DFT results

rhombohedral CuNi2CoSc4 (space group No. 166)
functional: r2SCAN
field gradient Vzz (Co): 0.58 ×10²¹ V/m²
field gradient's asymmetry (Co): 0.00
quadrupole coupling size (Co): 5.93 MHz
highest NQR line (Co): 1.27 MHz
field gradient Vzz (Ni): -0.30 ×10²¹ V/m²
field gradient's asymmetry (Ni): 0.00

orthorhombic Sn6InLa3 (space group No. 65)
functional: r2SCAN
field gradient Vzz (In): 7.96 ×10²¹ V/m²
field gradient's asymmetry (In): 0.02
quadrupole coupling size (In): 149 MHz
highest NQR line (In): 24.8 MHz

tetragonal ScSrS2F (space group No. 123)
functional: r2SCAN
field gradient Vzz (Sr): -0.71 ×10²¹ V/m²
field gradient's asymmetry (Sr): 0.00
quadrupole coupling size (Sr): 5.25 MHz
highest NQR line (Sr): 0.875 MHz
field gradient Vzz (Sc): -1.74 ×10²¹ V/m²
field gradient's asymmetry (Sc): 0.00

rhombohedral Ba8As3PI4 (space group No. 166)
functional: r²SCAN+rVV10
field gradient Vzz (As): 3.05 ×10²¹ V/m²
field gradient's asymmetry (As): 0.13
quadrupole coupling size (As): 22.9 MHz
highest NQR line (As): 11.5 MHz
field gradient Vzz (P): 1.21 ×10²¹ V/m²
field gradient's asymmetry (P): 0.00

L-SbOF (space group Pnma)
functional: r²SCAN+rVV10
field gradient Vzz (Sb): -38.1 ×10²¹ V/m²
field gradient's asymmetry (Sb): 0.16
quadrupole coupling size (Sb): 501 MHz
highest NQR line (Sb): 149 MHz
field gradient Vzz (O): -7.14 ×10²¹ V/m²
field gradient's asymmetry (O): 0.32

Ca8Mg2In (space group Imm2)
functional: r2SCAN
field gradient Vzz (Mg): -0.64 ×10²¹ V/m²
field gradient's asymmetry (Mg): 0.22
quadrupole coupling size (Mg): 3.09 MHz
highest NQR line (Mg): 0.917 MHz
field gradient Vzz (In): -7.51 ×10²¹ V/m²
field gradient's asymmetry (In): 0.11

orthorhombic Ni4TaHf (space group No. 74)
functional: r2SCAN
field gradient Vzz (Hf): 8.02 ×10²¹ V/m²
field gradient's asymmetry (Hf): 0.58
quadrupole coupling size (Hf): 653 MHz
highest NQR line (Hf): 135 MHz
field gradient Vzz (Ta): -4.20 ×10²¹ V/m²
field gradient's asymmetry (Ta): 0.49

monoclinic InCdBr2F (space group No. 11)
functional: r²SCAN+rVV10
field gradient Vzz (Cd): 2.87 ×10²¹ V/m²
field gradient's asymmetry (Cd): 0.47
field gradient Vzz (In): -6.45 ×10²¹ V/m²
field gradient's asymmetry (In): 0.43
quadrupole coupling size (In): 120 MHz
highest NQR line (In): 19.8 MHz

monoclinic La2Ca3Sb3O14 (space group No. 12)
functional: r2SCAN
field gradient Vzz (La): 12.6 ×10²¹ V/m²
field gradient's asymmetry (La): 0.98
quadrupole coupling size (La): 62.9 MHz
highest NQR line (La): 12.1 MHz

monoclinic GaCeSe2 (space group No. 11)
functional: r2SCAN
field gradient Vzz (Ga): -13.1 ×10²¹ V/m²
field gradient's asymmetry (Ga): 0.17
quadrupole coupling size (Ga): 54.1 MHz
highest NQR line (Ga): 27.2 MHz

orthorhombic Hf2ScMgN4 (space group No. 74)
functional: r2SCAN
field gradient Vzz (Mg): 0.03 ×10²¹ V/m²
field gradient Vzz (Sc): 0.26 ×10²¹ V/m²
field gradient's asymmetry (Sc): 0.50
quadrupole coupling size (Sc): 1.38 MHz
highest NQR line (Sc): 0.288 MHz

monoclinic Zn5Cu (space group No. 8)
functional: r2SCAN
field gradient Vzz (Cu): -1.29 ×10²¹ V/m²
field gradient's asymmetry (Cu): 0.04
quadrupole coupling size (Cu): 6.88 MHz
highest NQR line (Cu): 3.44 MHz